Q: What does r²SCAN give for trigonal Mo₂ScTlO₈ [No. 164]?
A: The elastic constant C11 is 93.3 GPa, the elastic constant C12 is 45.0 GPa, the elastic constant C13 is 19.2 GPa, the elastic constant C33 is 38.6 GPa, the elastic constant C44 is 14.9 GPa and the elastic constant C14 is 2.8 GPa.

Task: estimate the r²SCAN result for tetragonal IrMnSrGe₂ [No. 119].
Answer: elastic constant C11 160 GPa, elastic constant C12 42.3 GPa, elastic constant C13 54.1 GPa, elastic constant C33 113 GPa, elastic constant C44 64.4 GPa and elastic constant C66 54.4 GPa

Task: estimate the r2SCAN+rVV10 result for triclinic KC₂O₄N₅·2H₂O [No. 1].
Answer: elastic constant C11 30.1 GPa, elastic constant C12 21.2 GPa, elastic constant C13 18.3 GPa, elastic constant C22 23.1 GPa, elastic constant C23 20.6 GPa and elastic constant C33 38.2 GPa

Q: What does r²SCAN give for orthorhombic GaNi₂Ca₂ [No. 71]?
A: The elastic constant C11 is 131 GPa, the elastic constant C12 is 52.1 GPa, the elastic constant C13 is 35.4 GPa, the elastic constant C22 is 93.6 GPa, the elastic constant C23 is 28.8 GPa and the elastic constant C33 is 91.6 GPa.